DFT results

Calculations on AuIn2 with Co on 3 of 7 Au sites and Sb on 7 of 14 In sites with DFT-r2SCAN (remark: it fails the test of stability) yield a volume change on forming from the elements of -6.08 %, a heat of formation of -0.0584 eV/atom and an energy above competing phases of 0.17 eV/atom.

With DFT-r2SCAN, we obtain for Au4Al with Fe on 1 of 16 Au sites and Sn on 1 of 4 Al sites a volume change on forming from the elements of -1.52 %, a heat of formation of -0.127 eV/atom and an energy above competing phases of 0.051 eV/atom.

Calculations on Cu$_{3}$Al with 3/6 of the Al sublattice occupied by Zn with DFT-r2SCAN yield a volume change on forming from the elements of -3.27 %, a heat of formation of -0.138 eV/atom and an energy above competing phases of -0.0099 eV/atom.

With DFT-r2SCAN, we obtain for Cu6Sn5 with Au on 6 of 12 Cu sites and Zn on 4 of 10 Sn sites a volume change on forming from the elements of 1.18 %, a heat of formation of -0.111 eV/atom and an energy above competing phases of 0.033 eV/atom.

With DFT-r2SCAN, we obtain for Ni$_{3}$In with 7/18 substitution of Ni atoms by Pt and 2/6 substitution of In atoms by Al a volume change on forming from the elements of -8.78 %, a heat of formation of -0.347 eV/atom and an energy above competing phases of 0.059 eV/atom.

Calculations on Pd5Al3 with Pt on 6 of 20 Pd sites and Sb on 5 of 12 Al sites with DFT-r2SCAN (remark: it fails the test of stability) yield a volume change on forming from the elements of -11.13 %, a heat of formation of -0.6431 eV/atom and an energy above competing phases of 0.0970 eV/atom.

With DFT-r2SCAN, we obtain for Ag9In4 with Cu on 7 of 36 Ag sites and Ga on 3 of 16 In sites a volume change on forming from the elements of -6.89 %, a heat of formation of -0.0396 eV/atom and an energy above competing phases of 0.028 eV/atom.

With DFT-r2SCAN, we obtain for Ni$_{3}$Sn$_{4}$ with 1/9 substitution of Ni atoms by Zn and 6/12 substitution of Sn atoms by In a volume change on forming from the elements of -10.2 %, a heat of formation of -0.198 eV/atom and an energy above competing phases of 0.025 eV/atom.

With DFT-r2SCAN, we obtain for stoichiometric PdAl a volume change on forming from the elements of -6.68 %, a heat of formation of -180.16 kJ/mol and an energy above competing phases of -19.44 kJ/mol.